{"compound": "Mg2Al2S3Te2", "space_group": "P-3m1", "system": "atomically thin sheet, 1-layer", "method": "LDA", "cleavage energy Ecl [J/m²]": 0.2}
{"compound": "NbSn3S8", "space_group": "C2/m", "system": "atomically thin sheet, layer count 2", "method": "r2SCAN+D3(BJ)", "remark": "doubtful: the cells may differ in a second way, such as a distortion that only some of them made, so their differences needn't come from the stated change", "cleavage energy Ecl [J/m²]": 0.3}